First-principles data

LaRh$_2$P$_2$ (space group P4/nmm); r2SCAN+SOC; cell volume V (Z = 2): 169.6 Å³; volume per atom: 16.96 Å³
NiSi (space group Pmmn); PET-OMat-S (machine-learned potential); cell volume V (Z = 2): 46.26 Å³